Simulation summary

monoclinic HfO2, (Y(Hf)–Li(i)) defect complex by HSE06 hybrid DFT (remark: some electrons of Y_Hf–Li_i(-2) may be the host's own) => defect magnetic moment μ in the q = -2 state 0 Bohr magnetons
beta-Ga2O3 in C2/m, interstitial O next to interstitial O by HSE06 hybrid DFT => defect magnetic moment μ in the q = +2 state 0 Bohr magnetons, defect magnetic moment μ in the q = 0 state 0 Bohr magnetons, defect magnetic moment μ in the q = -2 state 0 Bohr magnetons
GaAs, (In(Ga)–Si(As)) defect complex by HSE06 hybrid DFT (remark: In_Ga–Si_As(0) may not be converged) => defect magnetic moment μ in the q = 0 state 1 Bohr magnetons
GaN, (Mg(Ga)–F(i)) defect complex by HSE06 hybrid DFT (remark: Mg_Ga–F_i can rearrange into a lower defect) => defect magnetic moment μ in the q = 0 state 0 Bohr magnetons, defect magnetic moment μ in the q = -1 state 1 Bohr magnetons, defect magnetic moment μ in the q = -2 state 0 Bohr magnetons
4H-SiC, (B(Si)–B(Si)) defect complex by HSE06 hybrid DFT => defect magnetic moment μ in the q = 0 state 0 Bohr magnetons, defect magnetic moment μ in the q = -1 state 1 Bohr magnetons, defect magnetic moment μ in the q = -2 state 0 Bohr magnetons
2H-MoS2 in P63/mmc, #194, (W(Mo)–V(S)) defect complex by HSE06 hybrid DFT => defect magnetic moment μ in the q = 0 state 0 Bohr magnetons, defect magnetic moment μ in the q = -1 state 1 Bohr magnetons
CuAu-I ordered InGaAs2 in P-4m2, #115, (S(As)–Sn(In)) defect complex, ordered alloy phase by HSE06 hybrid DFT => defect magnetic moment μ in the q = +2 state 0 Bohr magnetons
α-SnO, (Na(Sn)–H(i)) defect complex by HSE06 hybrid DFT => defect magnetic moment μ in the q = 0 state 0 Bohr magnetons
HfZrO4 in Pc, #7, Sc(Hf), ordered alloy phase by HSE06 hybrid DFT (remark: the host may rearrange around Sc_Hf(+1)) => defect magnetic moment μ in the q = +1 state 2 Bohr magnetons
C in Fd-3m, #227, (Be(C)–H(i)) defect complex by HSE06 hybrid DFT => defect magnetic moment μ in the q = 0 state 1 Bohr magnetons, defect magnetic moment μ in the q = -1 state 0 Bohr magnetons
GaSb, (Te(Sb)–V(Ga)) defect complex by HSE06 hybrid DFT => defect magnetic moment μ in the q = 0 state 0 Bohr magnetons, defect magnetic moment μ in the q = -1 state 1 Bohr magnetons, defect magnetic moment μ in the q = -2 state 0 Bohr magnetons
ZnTe, (V(Te)–H(i)) defect complex by HSE06 hybrid DFT (remark: v_Te–H_i can rearrange into a lower defect) => defect magnetic moment μ in the q = +1 state 0 Bohr magnetons
ZrSiO4 in I41/amd, #141, (F(O)–V(O)) defect complex by HSE06 hybrid DFT => defect magnetic moment μ in the q = +3 state 0 Bohr magnetons, defect magnetic moment μ in the q = +1 state 0 Bohr magnetons, defect magnetic moment μ in the q = -1 state 0 Bohr magnetons, defect magnetic moment μ in the q = -2 state 1 Bohr magnetons
Ge, (P(Ge)–Sb(Ge)) defect complex by HSE06 hybrid DFT => defect magnetic moment μ in the q = +2 state 0 Bohr magnetons, defect magnetic moment μ in the q = 0 state 0 Bohr magnetons
rutile SnO2 in P42/mnm, F on O's site next to F on O's site by HSE06 hybrid DFT => defect magnetic moment μ in the q = +2 state 0 Bohr magnetons
cubic BAs in F-43m, Si on As's site next to a vacancy of As by HSE06 hybrid DFT (remark: Si_As–v_As(0) can rearrange into a lower defect) => defect magnetic moment μ in the q = 0 state 0 Bohr magnetons
diamond cubic Si in Fd-3m, As on Si's site next to S on Si's site by HSE06 hybrid DFT => defect magnetic moment μ in the q = +1 state 0 Bohr magnetons, defect magnetic moment μ in the q = 0 state 1 Bohr magnetons
theta-Al2O3 in C2/m, #12, (N(O)–V(Al)) defect complex by HSE06 hybrid DFT (remark: N_O–v_Al can rearrange into a lower defect) => defect magnetic moment μ in the q = +3 state 1 Bohr magnetons, defect magnetic moment μ in the q = +1 state 1 Bohr magnetons, defect magnetic moment μ in the q = 0 state 2 Bohr magnetons, defect magnetic moment μ in the q = -2 state 2 Bohr magnetons
AlN, (C(N)–Y(Al)) defect complex by HSE06 hybrid DFT (remark: C_N–Y_Al(+4) may not be converged) => defect magnetic moment μ in the q = +4 state 1 Bohr magnetons
bixbyite In2O3 in Ia-3, Hf on In's site next to W on In's site by HSE06 hybrid DFT (remark: Hf_In–W_In(+4) may not be converged) => defect magnetic moment μ in the q = +4 state 0 Bohr magnetons
HfSiO4 in I41/amd, #141, (N(O)–Ti(Hf)) defect complex by HSE06 hybrid DFT => defect magnetic moment μ in the q = +3 state 0 Bohr magnetons, defect magnetic moment μ in the q = +2 state 1 Bohr magnetons, defect magnetic moment μ in the q = +1 state 0 Bohr magnetons, defect magnetic moment μ in the q = 0 state 1 Bohr magnetons, defect magnetic moment μ in the q = -1 state 0 Bohr magnetons, defect magnetic moment μ in the q = -2 state 1 Bohr magnetons
zincblende ZnS in F-43m, #216, (Al(Zn)–H(i)) defect complex by HSE06 hybrid DFT => defect magnetic moment μ in the q = +2 state 0 Bohr magnetons, defect magnetic moment μ in the q = 0 state 0 Bohr magnetons
CaF2 in Fm-3m, #225, (Y(Ca)–V(Ca)) defect complex by HSE06 hybrid DFT => defect magnetic moment μ in the q = 0 state 1 Bohr magnetons, defect magnetic moment μ in the q = -1 state 0 Bohr magnetons
β-Si3N4 in P63/m, #176, Hf(Si) by HSE06 hybrid DFT (remark: some electrons of Hf_Si(-2) may be the host's own) => defect magnetic moment μ in the q = -2 state 0 Bohr magnetons
monoclinic ZrO2 in P21/c, Sc on Zr's site next to Si on Zr's site by HSE06 hybrid DFT (remark: some electrons of Sc_Zr–Si_Zr(-2) may be the host's own) => defect magnetic moment μ in the q = -2 state 1 Bohr magnetons
InGaZnO4 in P2/m, #10, (Ga(Zn)–Hf(In)) defect complex, ordered alloy phase by HSE06 hybrid DFT => defect magnetic moment μ in the q = +2 state 0 Bohr magnetons
bixbyite Sc2O3, (Mg(Sc)–N(O)) defect complex by HSE06 hybrid DFT => defect magnetic moment μ in the q = +3 state 1 Bohr magnetons, defect magnetic moment μ in the q = +2 state 2 Bohr magnetons, defect magnetic moment μ in the q = +1 state 1 Bohr magnetons, defect magnetic moment μ in the q = 0 state 0 Bohr magnetons, defect magnetic moment μ in the q = -1 state 1 Bohr magnetons, defect magnetic moment μ in the q = -2 state 0 Bohr magnetons
low quartz (SiO2), (B(Si)–Li(i)) defect complex by HSE06 hybrid DFT => defect magnetic moment μ in the q = +1 state 1 Bohr magnetons, defect magnetic moment μ in the q = 0 state 0 Bohr magnetons